DFT results

We ran HSE06+D3(BJ) on TaS2 (R-3m) (+2.25% shear strain between [11-20] and [1-100]) and found that its lowest zone-center optical phonon frequency (negative if imaginary) is 237.0 1/cm. When Co3AlNi4 (P2/m) is calculated with EAM (force field), the lowest zone-center optical phonon frequency (negative if imaginary) is 124.8 1/cm.